DFT-r2SCAN predicts that LaPd₃Zn₉ [C2/m] has a 5d-projected electron count per La site in the occupied bands of 2.9, an occupied La 5d band centre relative to EF of -2.31 eV, a 4f-projected electron count per La site in the occupied bands of 0.2, an occupied La 4f band centre relative to EF of -2.18 eV, a 4d-projected electron count per Pd site in the occupied bands of 9.5 and an occupied Pd 4d band centre relative to EF of -3.45 eV.
DFT-r2SCAN gives GaTaO4 [Pna21] a 4s-projected electron count per Ga site in the occupied bands of 0.5, an occupied Ga 4s band center relative to the valence band maximum of -5.67 eV, a 4p-projected electron count per Ga site in the occupied bands of 0.7, an occupied Ga 4p band center relative to the valence band maximum of -3.69 eV, a 5d-projected electron count per Ta site in the occupied bands of 2.3 and an occupied Ta 5d band center relative to the valence band maximum of -3.73 eV.
DFT-r2SCAN gives Sr₂Pd₄Ge₃Sb [P-4m2] a 5s-projected electron count per Sb site in the occupied bands of 1.6, an occupied Sb 5s band centre relative to EF of -9.75 eV, a 5p-projected electron count per Sb site in the occupied bands of 3.6 and an occupied Sb 5p band centre relative to EF of -3.46 eV.
DFT-r2SCAN gives Y₃PtGa₅ [P-62m] a 4d-projected electron count per Y site in the occupied bands of 2.1, an occupied Y 4d band centre relative to EF of -2.52 eV, a 5d-projected electron count per Pt site in the occupied bands of 8.9, an occupied Pt 5d band centre relative to EF of -3.95 eV, a 4s-projected electron count per Ga site in the occupied bands of 1.0 and an occupied Ga 4s band centre relative to EF of -6.91 eV.
DFT-r2SCAN predicts that pyrochlore Gd₂Ru₂O₇ has a 5d-projected electron count per Gd site in the occupied bands of 1.1, an occupied Gd 5d band center relative to the valence band maximum of -4.69 eV, a 4f-projected electron count per Gd site in the occupied bands of 7.1, an occupied Gd 4f band center relative to the valence band maximum of -4.03 eV, a 4d-projected electron count per Ru site in the occupied bands of 5.9 and an occupied Ru 4d band center relative to the valence band maximum of -3.57 eV.
r2SCAN+rVV10 gives Y₈SiBi₅ [I-4] a 6p-projected electron count per Bi site in the occupied bands of 3.8 and an occupied Bi 6p band centre relative to EF of -3.03 eV.
r2SCAN+rVV10 gives C₁₂H₂₈B₁₀Si₂ [C2/m] a 1s-projected electron count per H site in the occupied bands of 0.8 and an occupied H 1s band center relative to the valence band maximum of -4.24 eV.
DFT-r2SCAN gives Cm₂AuP₂O [C2/m] a Cm 6d orbital occupancy per atom of 1.8, a Cm 6d band centre vs. EF (occupied states) of -4.32 eV, a Cm 5f orbital occupancy per atom of 7.1, a Cm 5f band centre vs. EF (occupied states) of -3.69 eV, a 5d-projected electron count per Au site in the occupied bands of 9.5 and an occupied Au 5d band centre relative to EF of -5.80 eV.
DFT-r2SCAN gives Ti₃AsN₂ [P6₃/mmc] a 3d-projected electron count per Ti site in the occupied bands of 2.7, an occupied Ti 3d band centre relative to EF of -3.35 eV, a 4s-projected electron count per As site in the occupied bands of 1.6, an occupied As 4s band centre relative to EF of -11.94 eV, a 4p-projected electron count per As site in the occupied bands of 3.6 and an occupied As 4p band centre relative to EF of -3.98 eV.
DFT-r2SCAN predicts that BaPd2Ge2 [I4/mmm] has a 4p-projected electron count per Ge site in the occupied bands of 3.0 and an occupied Ge 4p band centre relative to EF of -2.86 eV.
DFT-r2SCAN predicts that CsTlSc₂S₄ [P-6m2] has a 3p-projected electron count per S site in the occupied bands of 4.9 and an occupied S 3p band center relative to the valence band maximum of -2.31 eV.
DFT-r2SCAN predicts that Ti₂MoAl₃ [Cmmm] has a 3d-projected electron count per Ti site in the occupied bands of 3.0, an occupied Ti 3d band centre relative to EF of -1.67 eV, a 4d-projected electron count per Mo site in the occupied bands of 5.5, an occupied Mo 4d band centre relative to EF of -2.23 eV, a 3p-projected electron count per Al site in the occupied bands of 2.3 and an occupied Al 3p band centre relative to EF of -3.41 eV.
DFT-r2SCAN gives RbKTeO₄ [Ama2] a 5p-projected electron count per Te site in the occupied bands of 1.4, an occupied Te 5p band center relative to the valence band maximum of -3.51 eV, a 2p-projected electron count per O site in the occupied bands of 5.0 and an occupied O 2p band center relative to the valence band maximum of -1.21 eV.
DFT-r2SCAN predicts that TaNiCu [P-6m2] has a 5d-projected electron count per Ta site in the occupied bands of 4.2, an occupied Ta 5d band centre relative to EF of -2.54 eV, a 3d-projected electron count per Ni site in the occupied bands of 8.8, an occupied Ni 3d band centre relative to EF of -1.86 eV, a 3d-projected electron count per Cu site in the occupied bands of 9.6 and an occupied Cu 3d band centre relative to EF of -3.39 eV.
DFT-r2SCAN gives La2Cu3Si3 [Amm2] a 5d-projected electron count per La site in the occupied bands of 2.3, an occupied La 5d band centre relative to EF of -2.61 eV, a 4f-projected electron count per La site in the occupied bands of 0.2, an occupied La 4f band centre relative to EF of -1.91 eV, a 3d-projected electron count per Cu site in the occupied bands of 9.7 and an occupied Cu 3d band centre relative to EF of -3.47 eV.
r2SCAN+rVV10 gives TaOBrCl₂ [C2/m] a 5d-projected electron count per Ta site in the occupied bands of 2.6, an occupied Ta 5d band center relative to the valence band maximum of -3.12 eV, a 2p-projected electron count per O site in the occupied bands of 4.8, an occupied O 2p band center relative to the valence band maximum of -2.73 eV, a 4p-projected electron count per Br site in the occupied bands of 5.2 and an occupied Br 4p band center relative to the valence band maximum of -1.08 eV.
DFT-r2SCAN gives Sr₅Al₂F₁₆ [Ccce] a 3p-projected electron count per Al site in the occupied bands of 0.5, an occupied Al 3p band center relative to the valence band maximum of -2.89 eV, a 2p-projected electron count per F site in the occupied bands of 5.7 and an occupied F 2p band center relative to the valence band maximum of -1.29 eV.
r2SCAN+rVV10 gives Rb3CmP2S8 [P21] a 4p-projected electron count per Rb site in the occupied bands of 6.0, an occupied Rb 4p band center relative to the valence band maximum of -10.26 eV, a Cm 6d orbital occupancy per atom of 1.9, a Cm 5f orbital occupancy per atom of 7.1, an occupied Cm 5f band center relative to the VBM of -2.60 eV and a 3p-projected electron count per P site in the occupied bands of 2.8.
r2SCAN+rVV10 gives Tl₂SrHgBr₆ [R3] a 6s-projected electron count per Tl site in the occupied bands of 2.0, an occupied Tl 6s band center relative to the valence band maximum of -3.15 eV, a 6p-projected electron count per Tl site in the occupied bands of 0.8, a 5d-projected electron count per Hg site in the occupied bands of 10, an occupied Hg 5d band center relative to the valence band maximum of -5.54 eV and a 4p-projected electron count per Br site in the occupied bands of 5.6.
r2SCAN+rVV10 gives Co₂PdSn₄Se₁₂ [C2/m] a 5p-projected electron count per Sn site in the occupied bands of 2.1, a 4p-projected electron count per Se site in the occupied bands of 4.4 and an occupied Se 4p band center relative to the valence band maximum of -3.02 eV.
DFT-r2SCAN gives Na4LiBiO5 [C2/m] a 6s-projected electron count per Bi site in the occupied bands of 1.0, an occupied Bi 6s band center relative to the valence band maximum of -8.12 eV, a 6p-projected electron count per Bi site in the occupied bands of 1.2, an occupied Bi 6p band center relative to the valence band maximum of -3.25 eV, a 2p-projected electron count per O site in the occupied bands of 5.2 and an occupied O 2p band center relative to the valence band maximum of -1.24 eV.
DFT-r2SCAN gives La2Ni4ZnSn3 [P-4m2] a 3d-projected electron count per Zn site in the occupied bands of 10, an occupied Zn 3d band centre relative to EF of -7.25 eV, a 5s-projected electron count per Sn site in the occupied bands of 1.4, an occupied Sn 5s band centre relative to EF of -7.76 eV, a 5p-projected electron count per Sn site in the occupied bands of 3.0 and an occupied Sn 5p band centre relative to EF of -2.75 eV.
r2SCAN+rVV10 gives C15H16ClCuN3O2 [P-1] a 2p-projected electron count per N site in the occupied bands of 3.4, an occupied N 2p band center relative to the valence band maximum of -4.93 eV, a 1s-projected electron count per H site in the occupied bands of 0.6, an occupied H 1s band center relative to the valence band maximum of -5.79 eV, a 3d-projected electron count per Cu site in the occupied bands of 9.3 and an occupied Cu 3d band center relative to the valence band maximum of -2.18 eV.
DFT-r2SCAN predicts that CaPdAuSn [F-43m] has a 5p-projected electron count per Sn site in the occupied bands of 3.2 and an occupied Sn 5p band centre relative to EF of -3.07 eV.